Computed values

D022 TaPt₃; PET-MAD-S 1.6 (machine-learned potential); unit cell volume: 125.0 Å³; number of formula units Z: 2
Pb2Sn2CdTe5 (space group P3m1); GGA-PBEsol; unit cell volume: 330.5 Å³; number of atoms in the cell: 10
KBC₇ (space group Pmmm, No. 47); r2SCAN meta-GGA; unit cell volume (Z = 2): 236.3 Å³
Ta₄VC₅ (space group R3̄m, No. 166); PET-OMat-S (machine-learned potential); unit cell volume (hexagonal axes, Z = 3): 324.4 Å³; volume per atom: 10.81 Å³